Computed values

NbLi7O6 [R3, no. 146], missing O atom (VO), 9b position, fractional coordinates 0.05, 0.68, 0.1 by r2SCAN with HSE06 band edges (remark: The perfect crystal gains by a distortion that a defect or a carrier set off in another calculation, so it is probably unstable at 0 K, and these numbers are for the undistorted form) → ZPL position for hole capture by a center of charge +1 3.24 eV, reorganization energy for hole capture by the q = +1 defect 1.19 eV, mean energy of the phonons coupled to hole capture by a centre of charge +1 66 meV, HR factor S, lower limit (h⁺ capture, charge state +1) 17.9, classical barrier for nonradiative hole capture in charge state +1 0.89 eV, peak emission energy Eem for hole capture at charge +1 (if radiative) 2.05 eV
ordered CdSe0.25S0.75 [R3m, no. 160], native S interstitial (S_i) by r2SCAN+rVV10 with HSE06 band edges → ZPL position for electron capture by a center of charge +1 1.46 eV, E_rel (e⁻ capture at q = +1) 0.36 eV, mean phonon energy ħω for electron capture at q = +1 33 meV, classical electron capture barrier for charge state +1 0.84 eV, vertical emission energy for radiative electron capture by the +1 state 1.10 eV, PL FWHM (300 K, electron capture, initial charge +1) 0.34 eV